Simulation summary

formula, space group, functional, total spin moment [μB/formula unit]
Na2Ba2Mg15, R-3m, r²SCAN+rVV10, 0.00
Ti₂V₂In, #139, r2SCAN, 0.00